First-principles data

compound  symmetry  functional  remark  result
La2NiGeO6  P4/mmm  AM05  another spin order may be lower  magnetic moment 0.52 μB per formula unit
intermetallic FePt<sub>3</sub>Zn<sub>2</sub>  P4/mmm  DFT (r2SCAN)  -  net magnetic moment 3.8 μB per formula unit